Simulation summary

At the DFT-r2SCAN level, orthorhombic Co5SbY12 (space group #71) shows an electric field gradient V_zz at Sb of 3.15 ×10²¹ V/m², a η of the EFG at Sb of 0.40, an absolute value of eQV_zz/h at the antimony nucleus of 41.3 MHz and a maximum antimony nuclear quadrupole resonance (NQR) frequency of 12.0 MHz.

At the DFT-r2SCAN level, tetragonal IrZn2 (space group #139) shows an electric field gradient V_zz at Zn of -0.50 ×10²¹ V/m², a η of the EFG at Zn of 0.00, an absolute value of eQV_zz/h at the zinc nucleus of 1.46 MHz and a maximum zinc nuclear quadrupole resonance (NQR) frequency of 0.439 MHz.

At the DFT-r2SCAN level, Zn2SnSiN4 (space group Pmn21) shows an electric field gradient V_zz at Si of 0.53 ×10²¹ V/m² and a η of the EFG at Si of 0.12.

According to DFT-r2SCAN, hexagonal Ba3Ga3In2 (space group #194) has an electric field gradient V_zz at In of 7.53 ×10²¹ V/m², a η of the EFG at In of 0.00, an absolute value of eQV_zz/h at the indium nucleus of 141 MHz, a maximum indium nuclear quadrupole resonance (NQR) frequency of 23.4 MHz, an electric field gradient V_zz at Ga of 2.18 ×10²¹ V/m² and a η of the EFG at Ga of 0.12.

According to DFT-r2SCAN, monoclinic ordered Mg0.5Hg0.5SO4 (space group #12) has an electric field gradient V_zz at Mg of -0.77 ×10²¹ V/m², a η of the EFG at Mg of 0.48, an absolute value of eQV_zz/h at the magnesium nucleus of 3.70 MHz, a maximum magnesium nuclear quadrupole resonance (NQR) frequency of 1.06 MHz and an electric field gradient V_zz at S of 1.77 ×10²¹ V/m².

At the DFT-r2SCAN level, LaAu12Al6 (space group R-3m) shows an electric field gradient V_zz at La of -14.2 ×10²¹ V/m², a η of the EFG at La of 0.00, an absolute value of eQV_zz/h at the lanthanum nucleus of 70.7 MHz, a maximum lanthanum nuclear quadrupole resonance (NQR) frequency of 15.1 MHz, an electric field gradient V_zz at Al of 0.91 ×10²¹ V/m² and a η of the EFG at Al of 1.

At the r2SCAN+rVV10 level, monoclinic ScTe3Y (space group #11) shows an electric field gradient V_zz at Y of -0.51 ×10²¹ V/m², a η of the EFG at Y of 0.18, an electric field gradient V_zz at Sc of -0.70 ×10²¹ V/m², a η of the EFG at Sc of 0.20, an absolute value of eQV_zz/h at the scandium nucleus of 3.71 MHz and a maximum scandium nuclear quadrupole resonance (NQR) frequency of 0.791 MHz.

According to DFT-r2SCAN, monoclinic Cr5GaS8 (space group #8) has an electric field gradient V_zz at Ga of 1.00 ×10²¹ V/m², a η of the EFG at Ga of 0.38, an absolute value of eQV_zz/h at the gallium nucleus of 4.15 MHz and a maximum gallium nuclear quadrupole resonance (NQR) frequency of 2.12 MHz.